DFT results

Calculations on Y8SiTe7Br2 (P-1) with r2SCAN+rVV10 yield a cell volume V (18 atoms) of 545.6 Å³.

With DFT (r2SCAN), we obtain for ferroelastic Pb3(PO4)2 a cell volume V (Z = 4) of 742.6 Å³ and a volume per atom of 14.28 Å³.

With r2SCAN+D3(BJ)-ATM, we obtain for C18H10Cl2O2S2 (P-1) a cell volume V (Z = 1) of 377.7 Å³.

With revPBE, we obtain for ScGaN2 (R-3m) a cell volume V (hexagonal axes) of 130.6 Å³ and a number of formula units Z of 3.

With hybrid DFT (HSE06), we obtain for Ba3CuN2O (P4/mmm) a cell volume V of 148.4 Å³ and a number of atoms in the cell of 7.

Calculations on Li2La2Si3O10 (I4/mmm) with DFT (PBEsol) yield a cell volume V (34 atoms) of 349.1 Å³.

With DFT (LDA), we obtain for Ag4WO4 (I4/mmm) a cell volume V of 239.0 Å³ and a number of atoms in the cell of 18.

Calculations on Si4C3Ge (I-42m) with DFT (PBEsol) yield a cell volume V (Z = 2) of 200.0 Å³.

Calculations on RbAu2PTe4 (I222) with DFT (PBEsol) yield a cell volume V (Z = 2) of 525.2 Å³.

Calculations on antiperovskite Lu3InN with DFT (r2SCAN) yield a cell volume V of 101.0 Å³ and a number of atoms in the cell of 5.

With DFT (PBEsol), we obtain for VMoN2 (P-6m2) a cell volume V (Z = 1) of 36.65 Å³.

Calculations on Mn4Rh4Ir3PtSi4 (P-43m) with DFT (r2SCAN) yield a cell volume V (Z = 1) of 215.0 Å³.

Calculations on InCu (P63/mmc) with DFT (r2SCAN) yield a cell volume V (Z = 2) of 74.44 Å³ and a volume per atom of 18.61 Å³.

With PET-OMat-S (machine-learned potential), we obtain for VRh2Sn (I4/mmm) a cell volume V of 123.4 Å³, a number of formula units Z of 2 and a volume per atom of 15.43 Å³.

With r2SCAN+U, we obtain for KMnSbO4 (P4/nmm) a cell volume V of 193.1 Å³, a number of formula units Z of 2 and a volume per atom of 13.79 Å³.

With DFT (r2SCAN), we obtain for YThGe2 (Cmcm) a cell volume V (Z = 4) of 411.4 Å³ and a volume per atom of 25.71 Å³.

With BEEF-vdW, we obtain for CsPbI2Br (Pnma) a cell volume V of 976.8 Å³ and a number of formula units Z of 4.

Calculations on LaMn2B2 (Fmmm) with DFT (PBEsol) yield a cell volume V (20 atoms) of 276.6 Å³ and a volume per atom of 13.83 Å³.

With SevenNet-l3i5 (machine-learned potential), we obtain for Sr2NbTiO6 (P4/mmm) a cell volume V (Z = 1) of 130.0 Å³.

With DFT (LDA), we obtain for 2H-WSe2 (P63/mmc) a cell volume V of 116.8 Å³, a number of atoms in the cell of 6 and a volume per atom of 19.47 Å³.

Calculations on MoAs2 (Fd-3m) with PET-MAD-S 1.6 (machine-learned potential) yield a cell volume V (24 atoms) of 1265 Å³.

Calculations on Sc6Ni2Ru3 (Immm) with SOGGA yield a cell volume V of 369.6 Å³ and a number of formula units Z of 2.

With DFT (r2SCAN), we obtain for NbFe4Pt5 (P4/mmm) a cell volume V of 143.8 Å³, a number of formula units Z of 1 and a volume per atom of 14.38 Å³.

With hybrid DFT (HSE06), we obtain for CoCu2In2 (P3m1) (remark: doubtful) a cell volume V of 85.62 Å³ and a number of formula units Z of 1.